First-principles data

CsHgP (space group No. 63) (temperature: 300) was studied in Boltzmann equation in PET-MAD, on a structure that the potential relaxed and DFT didn't, where its share of the lattice thermal conductivity that is tunnelling between modes at 300 K by the Boltzmann equation in a learned potential equals 8.58 %, its share of the heat-carrying phonons' scattering that is by four-phonon collisions at 300 K by the Boltzmann equation in a learned potential equals 16.7 %, its free path beyond which half of the heat is carried at 300 K by the Boltzmann equation in a learned potential equals 6.3 nm, its lattice thermal conductivity along a at 300 K by the Boltzmann equation in a learned potential equals 0.84 W/(m K), its lattice thermal conductivity along b at 300 K by the Boltzmann equation in a learned potential equals 0.47 W/(m K) and its lattice thermal conductivity along c at 300 K by the Boltzmann equation in a learned potential equals 1.11 W/(m K).
Within Boltzmann equation in PET-MAD, on a structure that the potential relaxed and DFT didn't, CsTlCu2O2 (space group P-4) (temperature: 300) is found to have a share of the lattice thermal conductivity that is tunnelling between modes at 300 K by the Boltzmann equation in a learned potential of 48.00 %, a share of the heat-carrying phonons' scattering that is by four-phonon collisions at 300 K by the Boltzmann equation in a learned potential of 16.0 %, a free path beyond which half of the heat is carried at 300 K by the Boltzmann equation in a learned potential of 2.1 nm, a lattice thermal conductivity along a at 300 K by the Boltzmann equation in a learned potential of 0.40 W/(m K), a lattice thermal conductivity along b at 300 K by the Boltzmann equation in a learned potential of 0.40 W/(m K) and a lattice thermal conductivity along c at 300 K by the Boltzmann equation in a learned potential of 0.35 W/(m K).
Within Boltzmann equation in PET-MAD, on a structure that the potential relaxed and DFT didn't, La₃Sc₂P₃O₆N₆ (space group No. 206) (temperature: 300) is found to have a share of the lattice thermal conductivity that is tunnelling between modes at 300 K by the Boltzmann equation in a learned potential of 12.30 %, a share of the heat-carrying phonons' scattering that is by four-phonon collisions at 300 K by the Boltzmann equation in a learned potential of 2.1 %, a free path beyond which half of the heat is carried at 300 K by the Boltzmann equation in a learned potential of 87.9 nm, a lattice thermal conductivity along a at 300 K by the Boltzmann equation in a learned potential of 4.98 W/(m K), a lattice thermal conductivity along b at 300 K by the Boltzmann equation in a learned potential of 4.98 W/(m K) and a lattice thermal conductivity along c at 300 K by the Boltzmann equation in a learned potential of 4.98 W/(m K).
Within Boltzmann equation in PET-MAD, on a structure that the potential relaxed and DFT didn't, 2H-LiNbSe2 (space group P63/mmc) (temperature: 300) is found to have a share of the lattice thermal conductivity that is tunnelling between modes at 300 K by the Boltzmann equation in a learned potential of 1.12 %, a share of the heat-carrying phonons' scattering that is by four-phonon collisions at 300 K by the Boltzmann equation in a learned potential of 9.4 %, a free path beyond which half of the heat is carried at 300 K by the Boltzmann equation in a learned potential of 35.6 nm, a lattice thermal conductivity along a at 300 K by the Boltzmann equation in a learned potential of 14.31 W/(m K), a lattice thermal conductivity along b at 300 K by the Boltzmann equation in a learned potential of 14.31 W/(m K) and a lattice thermal conductivity along c at 300 K by the Boltzmann equation in a learned potential of 3.39 W/(m K).
RbV₄O₁₀F (space group No. 36) (temperature: 300) was studied in Boltzmann equation in PET-MAD, on a structure that the potential relaxed and DFT didn't, where its share of the lattice thermal conductivity that is tunnelling between modes at 300 K by the Boltzmann equation in a learned potential equals 45.00 %, its share of the heat-carrying phonons' scattering that is by four-phonon collisions at 300 K by the Boltzmann equation in a learned potential equals 12.0 %, its free path beyond which half of the heat is carried at 300 K by the Boltzmann equation in a learned potential equals 2.9 nm, its lattice thermal conductivity along a at 300 K by the Boltzmann equation in a learned potential equals 0.74 W/(m K), its lattice thermal conductivity along b at 300 K by the Boltzmann equation in a learned potential equals 1.43 W/(m K) and its lattice thermal conductivity along c at 300 K by the Boltzmann equation in a learned potential equals 1.46 W/(m K).
Li₂ZnF₄ (space group No. 227) (temperature: 300) was studied in Boltzmann equation in PET-MAD, on a structure that the potential relaxed and DFT didn't, where its share of the lattice thermal conductivity that is tunnelling between modes at 300 K by the Boltzmann equation in a learned potential equals 20.00 %, its share of the heat-carrying phonons' scattering that is by four-phonon collisions at 300 K by the Boltzmann equation in a learned potential equals 10.0 %, its free path beyond which half of the heat is carried at 300 K by the Boltzmann equation in a learned potential equals 9.8 nm, its lattice thermal conductivity along a at 300 K by the Boltzmann equation in a learned potential equals 3.08 W/(m K), its lattice thermal conductivity along b at 300 K by the Boltzmann equation in a learned potential equals 3.08 W/(m K) and its lattice thermal conductivity along c at 300 K by the Boltzmann equation in a learned potential equals 3.08 W/(m K).
Within Boltzmann equation in PET-OMat, on a structure that the potential relaxed and DFT didn't, SrThV2O6 (space group Pmc21) (temperature: 300) is found to have a share of the lattice thermal conductivity that is tunnelling between modes at 300 K by the Boltzmann equation in a learned potential of 14.55 %, a share of the heat-carrying phonons' scattering that is by four-phonon collisions at 300 K by the Boltzmann equation in a learned potential of 3.8 %, a free path beyond which half of the heat is carried at 300 K by the Boltzmann equation in a learned potential of 35.3 nm, a lattice thermal conductivity along a at 300 K by the Boltzmann equation in a learned potential of 4.71 W/(m K), a lattice thermal conductivity along b at 300 K by the Boltzmann equation in a learned potential of 4.01 W/(m K) and a lattice thermal conductivity along c at 300 K by the Boltzmann equation in a learned potential of 3.31 W/(m K).
Within Boltzmann equation in PET-MAD, on a structure that the potential relaxed and DFT didn't, chalcopyrite cadmium silicon arsenide (temperature: 300, grain: 50) is found to have a share of the lattice thermal conductivity that is tunnelling between modes at 300 K by the Boltzmann equation in a learned potential of 1.38 %, a share of the heat-carrying phonons' scattering that is by four-phonon collisions at 300 K by the Boltzmann equation in a learned potential of 12.3 %, a free path beyond which half of the heat is carried at 300 K by the Boltzmann equation in a learned potential of 243.2 nm, a lattice thermal conductivity along a at 300 K by the Boltzmann equation in a learned potential of 8.83 W/(m K), a lattice thermal conductivity along b at 300 K by the Boltzmann equation in a learned potential of 8.83 W/(m K) and a lattice thermal conductivity along c at 300 K by the Boltzmann equation in a learned potential of 8.31 W/(m K).